{"compound": "Ni3Cu", "space_group": "I4/mmm", "system": "interstitial H", "method": "r2SCAN", "binding energy of one added H atom [eV]": -0.10, "volume that one added H atom takes up [Å³]": 2.2, "change of the cell's net moment with one H atom added [μB]": -0.44, "net moment lost on adding one H atom [μB]": 0.44}